Computed values

Formula & Space group & Functional & Remark & Result \\
\hline
Y$_2$CaGe$_4$O$_{12}$ & Cmme, no. 67 & r2SCAN & - & maximum phonon wavenumber 900 cm^-1; highest LO phonon frequency at Γ 890 cm^-1; ⟨ω$_{ph}$⟩ 385 cm^-1; Θ$_D$ from the first moment of the phonon DOS 739 K; largest phonon band gap 118 cm^-1; vibrational zero-point energy 71.7 meV atom⁻¹ \\
Lu2Sn2O7 & Fd-3m & r2SCAN & - & maximum phonon wavenumber 785 cm^-1; ⟨ω$_{ph}$⟩ 343 cm^-1; Θ$_D$ from the first moment of the phonon DOS 658 K; largest phonon band gap 23 cm^-1; vibrational zero-point energy 63.8 meV atom⁻¹; c$_V$(298 K) 0.304 J g⁻¹ K⁻¹ \\
wurtzite InN & P63mc & r2SCAN & may be too low, without LO-TO splitting & maximum phonon wavenumber 608 cm^-1 \\
InP3O9 & Cc & r2SCAN & - & maximum phonon wavenumber 1330 cm^-1; highest LO phonon frequency at Γ 1330 cm^-1; ⟨ω$_{ph}$⟩ 530 cm^-1; Θ$_D$ from the first moment of the phonon DOS 1018 K; largest phonon band gap 161 cm^-1; vibrational zero-point energy 98.6 meV atom⁻¹ \\
TbS$_2$ (terbium sulfide) & P2$_1$/c, no. 14 & r2SCAN & - & maximum phonon wavenumber 398 cm^-1; ⟨ω$_{ph}$⟩ 197 cm^-1; Θ$_D$ from the first moment of the phonon DOS 378 K; largest phonon band gap 56 cm^-1; vibrational zero-point energy 36.6 meV atom⁻¹; c$_V$(298 K) 0.307 J g⁻¹ K⁻¹ \\
BiInO$_3$ (bismuth indium oxide) & R$\bar{3}$, no. 148 & r2SCAN & - & maximum phonon wavenumber 578 cm^-1; highest LO phonon frequency at Γ 578 cm^-1; ⟨ω$_{ph}$⟩ 270 cm^-1; Θ$_D$ from the first moment of the phonon DOS 517 K; largest phonon band gap 0 cm^-1; vibrational zero-point energy 50.1 meV atom⁻¹ \\
AgSeF$_6$ & P312, no. 149 & r2SCAN & has imaginary modes; may be too low, without LO-TO splitting & maximum phonon wavenumber 475 cm^-1 \\
LiHo3Ge2O8F2 & C2/c & r2SCAN & - & maximum phonon wavenumber 827 cm^-1; highest LO phonon frequency at Γ 827 cm^-1; ⟨ω$_{ph}$⟩ 348 cm^-1; Θ$_D$ from the first moment of the phonon DOS 667 K; largest phonon band gap 95 cm^-1; vibrational zero-point energy 64.7 meV atom⁻¹ \\